Task: estimate the DFT-PBEsol result for nichromite (nickel chromite).
Answer: unit cell volume 553.6 Å³ and number of atoms in the cell 56

Task: estimate the DFT-r2SCAN result for RaCaRh2H6 (Fm-3m).
Answer: unit cell volume (40 atoms) 451.2 Å³

Q: What does r2SCAN+rVV10 give for MnK₂Se₂ (Ibam)?
A: The unit cell volume (Z = 4) is 586.8 Å³ and the volume per atom is 29.34 Å³.

Q: What does DFT-r2SCAN give for AlAu₄Sc₂La (R3̄m)?
A: The unit cell volume (hexagonal axes, Z = 3) is 508.3 Å³ and the volume per atom is 21.18 Å³.

Q: What does DFT-PBEsol give for CoPd₄Mg₅ (P4/mmm)?
A: The unit cell volume is 150.6 Å³ and the number of formula units Z is 1.

Task: estimate the DFT-PBEsol result for Dy3Li3Si2Ge (P-62m).
Answer: unit cell volume 176.8 Å³, number of atoms in the cell 9 and volume per atom 19.65 Å³

Q: What does DFT-r2SCAN give for KAuI₄O₁₂ (P1)?
A: The unit cell volume is 298.8 Å³, the number of formula units Z is 1 and the volume per atom is 16.60 Å³.

Q: What does DFT-PBEsol give for Rh₂CaO₄ (Cmcm)?
A: The unit cell volume (Z = 4) is 302.1 Å³.

Task: estimate the DFT-r2SCAN result for Mn₃La₄O₁₂ (Im3̄m).
Answer: unit cell volume (Z = 2) 446.5 Å³ and volume per atom 11.75 Å³

Q: What does DFT-r2SCAN give for pyrochlore Os₂Ca₂O₇?
A: The unit cell volume is 1075 Å³ and the number of formula units Z is 8.

Q: What does MACE-MPA-0+D3(BJ) (machine-learned potential) give for rutile hafnium dioxide (P4₂/mnm)?
A: The unit cell volume is 75.45 Å³ and the number of formula units Z is 2.

Q: What does DFT-HSE06 give for Th₂LaCsO₆ (P6₃/mmc)?
A: The unit cell volume is 349.2 Å³ and the number of atoms in the cell is 20.

Q: What does DFT-PBEsol give for Ti₃Ba₄O₁₀ (Cmce)?
A: The unit cell volume (Z = 4) is 929.9 Å³ and the volume per atom is 13.67 Å³.

Q: What does DFT-r2SCAN give for TiLi₂S₃ (C2/m)?
A: The unit cell volume (24 atoms) is 394.8 Å³ and the volume per atom is 16.45 Å³.

Q: What does DFT-r2SCAN give for Al₃ZnLi₄ (P4̄m2)?
A: The unit cell volume (Z = 1) is 122.2 Å³.

Q: What does SevenNet-l3i5 (machine-learned potential) give for VNbZrCaO₈ (I4̄m2)?
A: The unit cell volume (Z = 2) is 331.1 Å³.

Task: estimate the DFT-r2SCAN result for yttrium(III) oxide (R3̄c).
Answer: unit cell volume (hexagonal axes, Z = 6) 437.0 Å³

Task: estimate the r2SCAN-L result for PdOsSb (F4̄3m).
Answer: unit cell volume (12 atoms) 227.3 Å³ and volume per atom 18.94 Å³

Q: What does DFT-PBEsol give for MnFe2Ni (P3m1)?
A: The unit cell volume (4 atoms) is 40.57 Å³.

Task: estimate the DFT-r2SCAN result for BiSrRbO₃ (P3̄m1).
Answer: unit cell volume 242.5 Å³, number of atoms in the cell 12 and volume per atom 20.21 Å³

Q: What does r2SCAN+U give for tricalcium magnesium disilicate (Pmc2₁)?
A: The unit cell volume is 356.4 Å³ and the number of atoms in the cell is 28.

Task: estimate the DFT-PBEsol result for ZrV2NbN4 (P4/mmm) (remark: not the ground state).
Answer: unit cell volume (8 atoms) 79.87 Å³

Q: What does PET-MAD-S 1.6+D3(BJ) (machine-learned potential) give for Al₂Ba₃Ge₄ (C2/m)?
A: The unit cell volume is 477.2 Å³, the number of formula units Z is 2 and the volume per atom is 26.51 Å³.

Task: estimate the r2SCAN+SOC result for In₃RhMg₂ (R3̄m).
Answer: unit cell volume (hexagonal axes) 378.4 Å³ and number of atoms in the cell 18